formula  space group  case  functional  mean lattice thermal conductivity at 300 K by the Boltzmann equation in HSE06, with one element's mass changed [W/(m K)]  lattice thermal conductivity in its best direction at 300 K by the Boltzmann equation in HSE06, with one element's mass changed [W/(m K)]  lattice thermal conductivity in its worst direction at 300 K by the Boltzmann equation in HSE06, with one element's mass changed [W/(m K)]  ratio of the best direction's lattice thermal conductivity to the worst's at 300 K by the Boltzmann equation in HSE06, with one element's mass changed  mean lattice thermal conductivity with one isotope of each element at 300 K by the Boltzmann equation in HSE06, with one element's mass changed [W/(m K)]  mean width of the phonons, as a share of their frequency, at 300 K by the Boltzmann equation in HSE06, with one element's mass changed [%]
calcite-type scandium orthoborate  R-3c, #167  temperature: 300, mass of: Sc, mass: 69.7  Boltzmann equation in the hybrid HSE06, with Sc's mass set to 69.7  14.41  14.86  13.52  1.10  14.70  1.40